formula, space group, system, functional, remark, result
YTiNbIr₂, "I4̄m2, no. 119", -, PET-OMAD-S (machine-learned potential), -, C44 35.87 GPa; Hill-averaged Poisson ratio 0.371; aggregate compressional wave velocity VP 4.552 km/s; aggregate shear-wave velocity VS 2.060 km/s; θD from the mean sound velocity 257.6 K
AgGaGeSe₄, "I4̄, no. 82", absolute temperature 600 K, r²SCAN+rVV10, -, lattice thermal conductivity 0.98 W/(m K); lattice thermal conductivity κ_pure of isotopically pure material 0.98 W/(m K); polycrystalline lattice thermal conductivity (100 nm grain size) 0.74 W/(m K); thermal diffusivity α (lattice only) 0.61 mm²/s; heat capacity at constant volume (Cv) 1.61 MJ/(m³ K); anharmonic phonon linewidth as a percentage of phonon frequency (weighted by heat capacity) 5.0
InAl₃As₄, "P4̄3m, no. 215", -, DFT (r2SCAN), -, elastic constant C11 107 GPa; elastic constant C12 53.0 GPa; elastic constant C44 51.8 GPa
CsCl-type CsAu, "Pm3̄m, no. 221", single point on the r2SCAN geometry, B3LYP, -, calculated smallest valence-to-conduction band separation at the same k-point 2.45 eV
Cs₃Ca₂PaS₆, "C2/m, no. 12", -, r²SCAN+rVV10, -, hull distance 0.0 meV/atom; E_coh 4.67 eV atom⁻¹; volumetric mass density 4.25 g/cm3; E_form (SOC) -2.006 eV atom⁻¹
Y(0001) contact to ML SnSe, -, -, r²SCAN+rVV10, the sheet didn't stay whole, unrelaxed interfacial cleavage energy 3.695 J/m²; work function Φ of the contact 3.291 eV; vacuum level shift on adding the 2D layer 1.185 eV
LaCo₃Ge₂, "P6₃/mmc, no. 194", -, DFT (r2SCAN), -, DOS at the Fermi level 0.91 per eV per atom
monolayer WS2 on TiN(100), -, -, r²SCAN+rVV10, -, unrelaxed interfacial cleavage energy 0.620 J/m²; vertical distance between the monolayer and the surface 2.99 Å; work function Φ of the contact 2.89 eV; vacuum level shift on adding the 2D layer 1.09 eV
MoNiRhPt, I-4m2, -, DFT (r2SCAN), -, elastic constant C11 385 GPa; elastic constant C12 238 GPa; elastic constant C13 219 GPa; elastic constant C33 419 GPa; elastic constant C44 153 GPa; elastic constant C66 194 GPa
SnHfO₃, "R3m, no. 160", -, SevenNet-0 (machine-learned potential), -, volume per atom 15 Å^3/atom
NaBC, P-6m2, -, DFT (r2SCAN), -, DOS effective mass md* of the conduction band 0.63 m_e; effective density of states in the conduction band at room temperature 1.3e+19 per cm³; hole effective mass 0.38 m_e; valence-band density-of-states effective mass 0.68 m_e; valence-band effective DOS at room temperature 1.4e+19 per cm³
TiCoRuSn, F-43m, -, DFT (r2SCAN), -, E_form -0.4 eV atom⁻¹
ZnSb₂O₆(101)/MgPdF₆(011̄2) interface, -, -, r²SCAN+rVV10, -, W_sep 1.27 J/m²; shortest interfacial contact distance 1.95 Å; interface dipole -0.411 eV
CsNa₂Sn₂Cl₇, "Imm2, no. 44", -, r²SCAN+rVV10, -, volume per atom 29 Å^3/atom
KAlMo₂O₈, "P3̄m1, no. 164", electrons, HSE06 + SOC, "The electrons are so heavy that they may hop rather than move in bands, which the calculation assumes", (PF/τ)_max (300 K) 21 ×10¹⁰ W/(m K² s); (PF/τ)_max (600 K) 23 ×10¹⁰ W/(m K² s); (PF/τ)_max (900 K) 21 ×10¹⁰ W/(m K² s)
Ba₂PtSn₂, "C2/m, no. 12", -, DFT (r2SCAN), -, L* (CIELAB colour) 70; redness (a*) 0.00; color parameter b* -3; C* 3